First-principles data

crystal; theory; remark; volumetric mass density [g/cc]; elastic modulus [GPa]; average number of nearest neighbors per cation; average bond length [Å]; formation energy per atom (E_form) [eV atom⁻¹]
a-Al₀.₇₂B₀.₂₃Ca₀.₀₅O₁.₄₈; r2SCAN+rVV10; a learned potential made the glass; 2.869; 120.572; 4.342; 1.788; -3.069